Computed values

| Crystal | Space group | Theory | Result |
|---|---|---|---|
| Cd<sub>4</sub>TeSe<sub>3</sub> | Pmm2, orthorhombic | r2SCAN+rVV10 and r2SCAN | conduction-band Fröhlich electron–phonon coupling constant 0.339; conduction-band polaron binding energy 8.2 meV; electron effective mass including polaronic renormalisation 0.094 m0; hole Fröhlich coupling constant 0.842; stabilisation energy of the hole polaron 21 meV; effective LO phonon energy ħω_LO 24 meV |
| CaSn<sub>2</sub>N<sub>2</sub> | R-3m, rhombohedral | r2SCAN+rVV10 and r2SCAN | conduction-band Fröhlich electron–phonon coupling constant 0.905; conduction-band polaron binding energy 56 meV; electron effective mass including polaronic renormalisation 1.2 m0; hole Fröhlich coupling constant 0.763; stabilisation energy of the hole polaron 46 meV; m* (hole polaron) 0.66 m0 |
| Sc<sub>3</sub>AlO<sub>6</sub> | R-3, rhombohedral | DFT (r2SCAN) | conduction-band Fröhlich electron–phonon coupling constant 3.86; conduction-band polaron binding energy 366 meV; hole Fröhlich coupling constant 3.63; stabilisation energy of the hole polaron 342 meV |
| Ca<sub>2</sub>Ga<sub>2</sub>O<sub>5</sub> | Ima2, orthorhombic | DFT (r2SCAN) | conduction-band Fröhlich electron–phonon coupling constant 1.68; conduction-band polaron binding energy 116 meV; electron effective mass including polaronic renormalisation 0.46 m0; hole Fröhlich coupling constant 3.86; stabilisation energy of the hole polaron 280 meV; effective LO phonon energy ħω_LO 68 meV |
| Ba<sub>4</sub>MgGe<sub>2</sub>N<sub>6</sub> | Fddd, orthorhombic | DFT (r2SCAN) | conduction-band Fröhlich electron–phonon coupling constant 1.84; conduction-band polaron binding energy 64 meV; electron effective mass including polaronic renormalisation 0.48 m0; effective LO phonon energy ħω_LO 34 meV |
| CuTaS3 | Pnma | DFT (r2SCAN) | conduction-band Fröhlich electron–phonon coupling constant 0.958; conduction-band polaron binding energy 27 meV; hole Fröhlich coupling constant 1.10; stabilisation energy of the hole polaron 31 meV; m* (hole polaron) 1.7 m0; effective LO phonon energy ħω_LO 28 meV |
| V<sub>2</sub>WO<sub>8</sub> | Cm, monoclinic | DFT (r2SCAN) | conduction-band Fröhlich electron–phonon coupling constant 3.58; conduction-band polaron binding energy 234 meV; effective LO phonon energy ħω_LO 64 meV |
| SrSiO3 | Pm-3m | DFT (r2SCAN) | conduction-band Fröhlich electron–phonon coupling constant 1.57; conduction-band polaron binding energy 151 meV; electron effective mass including polaronic renormalisation 0.46 m0; hole Fröhlich coupling constant 3.14; stabilisation energy of the hole polaron 309 meV; m* (hole polaron) 3.1 m0 |
| SmSF | P4/nmm, tetragonal | DFT (r2SCAN) | conduction-band Fröhlich electron–phonon coupling constant 1.40; conduction-band polaron binding energy 62 meV; electron effective mass including polaronic renormalisation 0.51 m0; hole Fröhlich coupling constant 1.90; stabilisation energy of the hole polaron 85 meV; m* (hole polaron) 1.0 m0 |
| Sr<sub>2</sub>Bi<sub>2</sub>O<sub>5</sub> | P2<sub>1</sub>/c, monoclinic | DFT (r2SCAN) | conduction-band Fröhlich electron–phonon coupling constant 3.10; conduction-band polaron binding energy 151 meV; electron effective mass including polaronic renormalisation 1.9 m0; hole Fröhlich coupling constant 3.25; stabilisation energy of the hole polaron 160 meV; m* (hole polaron) 2.3 m0 |
| CuCdGaS<sub>3</sub> | Cm, monoclinic | DFT (r2SCAN) | conduction-band Fröhlich electron–phonon coupling constant 0.324; conduction-band polaron binding energy 11 meV; electron effective mass including polaronic renormalisation 0.15 m0; hole Fröhlich coupling constant 0.785; stabilisation energy of the hole polaron 28 meV; effective LO phonon energy ħω_LO 35 meV |
| 4H-ZnSe | P6<sub>3</sub>mc, hexagonal | DFT (r2SCAN) | conduction-band Fröhlich electron–phonon coupling constant 0.380; conduction-band polaron binding energy 12 meV; electron effective mass including polaronic renormalisation 0.14 m0; hole Fröhlich coupling constant 0.879; stabilisation energy of the hole polaron 27 meV; m* (hole polaron) 1.0 m0 |